Simulation summary

Calculations on Pd3H2 [R-3c, No. 167] with r²SCAN yield a cell volume V (hexagonal axes) of 302.7 Å³ and a number of formula units Z of 6. With HSE, we obtain for Pt2CuAl3 [P-3m1, No. 164] a cell volume V (6 atoms) of 83.97 Å³. With r²SCAN, we obtain for K2NiF4-type Ba2PbO4 a cell volume V (14 atoms) of 248.6 Å³. With HSE, we obtain for CaMgBiH [P4/nmm, No. 129] a cell volume V of 176.2 Å³, a number of formula units Z of 2 and a volume per atom of 22.03 Å³. Calculations on Ga3AlSb3As [Pm, No. 6] with DFT-LDA yield a cell volume V of 212.5 Å³ and a number of formula units Z of 1. Calculations on Cu2InAlTe2Se2 [P1, No. 1] with r²SCAN yield a cell volume V of 206.6 Å³ and a number of formula units Z of 1. Calculations on MgZn2N2 [Pmma] with HSE yield a cell volume V of 118.6 Å³ and a number of atoms in the cell of 10. Calculations on diamond-cubic Ge [Fd-3m] with GFN1-xTB (tight binding) yield a cell volume V of 195.2 Å³, a number of atoms in the cell of 8 and a volume per atom of 24.40 Å³. Calculations on U2Rh12Si7 [P-3, No. 147] with r²SCAN yield a cell volume V (21 atoms) of 312.3 Å³ and a volume per atom of 14.87 Å³. With MACE-MPA-0 (machine-learned potential), we obtain for Ag2In3 [P-3m1, No. 164] a cell volume V (5 atoms) of 118.8 Å³ and a volume per atom of 23.75 Å³. Calculations on AuSn2SiAs3 [Pc] with r2SCAN+rVV10 yield a cell volume V of 334.6 Å³, a number of formula units Z of 2 and a volume per atom of 23.90 Å³. With PET-OMAD-S (machine-learned potential), we obtain for Nb3Ru2Mo2 [R-3m] a cell volume V (hexagonal axes, 21 atoms) of 327.5 Å³. With DFT-LDA, we obtain for Ni2CuAl3 [Cmmm] a cell volume V (12 atoms) of 141.0 Å³. With DFT-LDA, we obtain for Ge2SbInSe5 [P3m1, No. 156] a cell volume V (9 atoms) of 208.2 Å³. With DFT-LDA, we obtain for Zr4C3P [R-3m] a cell volume V (hexagonal axes, Z = 3) of 330.7 Å³ and a volume per atom of 13.78 Å³. With r2SCAN+D3(BJ), we obtain for 3R-NbSe2 a cell volume V (hexagonal axes) of 197.7 Å³ and a number of formula units Z of 3. Calculations on Li2PtGa [F-43m] with r2SCAN+rVV10 yield a cell volume V of 215.0 Å³ and a number of formula units Z of 4. With vdW-DF, we obtain for Ag2CaI4 [C2/m, No. 12] a cell volume V of 565.3 Å³ and a number of formula units Z of 2. Calculations on HfRuN2 [P-6m2, No. 187] with PW91 yield a cell volume V (4 atoms) of 44.24 Å³. Calculations on KCN5O2 [Cc, No. 9] with GGA-PBEsol yield a cell volume V of 504.0 Å³, a number of atoms in the cell of 36 and a volume per atom of 14.00 Å³. Calculations on Mn2FeSn [F-43m, No. 216] with PET-OMat-S (machine-learned potential) yield a cell volume V (Z = 4) of 216.5 Å³. Calculations on Hf4RuAl [I422, No. 97] with PET-OMat-S (machine-learned potential) yield a cell volume V (12 atoms) of 236.9 Å³. Calculations on Mg3TiV16O36 [P1, No. 1] with r2SCAN+U yield a cell volume V (56 atoms) of 640.6 Å³ and a volume per atom of 11.44 Å³. With r²SCAN, we obtain for GaAlSe3 [Cmc21] a cell volume V of 475.4 Å³ and a number of atoms in the cell of 20. With r²SCAN, we obtain for ZrPdSn [F-43m, No. 216] a cell volume V of 257.3 Å³ and a number of atoms in the cell of 12. With r²SCAN, we obtain for Sr2LuTaO6 [R-3] a cell volume V (hexagonal axes, 30 atoms) of 414.6 Å³. With r²SCAN, we obtain for Pt4Ag [I4/m, No. 87] a cell volume V (10 atoms) of 156.0 Å³ and a volume per atom of 15.60 Å³. Calculations on BaSe2Te [Cc, No. 9] with HSE (remark: doubtful: it relaxed to a cell whose proportions differ from the given one's by over 8%) yield a cell volume V of 614.8 Å³, a number of formula units Z of 4 and a volume per atom of 38.43 Å³. With MACE-MPA-0 (machine-learned potential), we obtain for CoCu4 [P42/m] a cell volume V of 236.4 Å³ and a number of formula units Z of 4. Calculations on La5As2P2Sb [C2/m, No. 12] with MACE-MPA-0 (machine-learned potential) yield a cell volume V of 599.2 Å³ and a number of formula units Z of 2. Calculations on ScGaO3 [Pcca, No. 54] with r2SCAN+D3(BJ)-ATM yield a cell volume V of 229.8 Å³ and a number of formula units Z of 4. With r²SCAN, we obtain for NaSi5N7 [P6_3mc, No. 186] a cell volume V of 250.9 Å³ and a number of atoms in the cell of 26.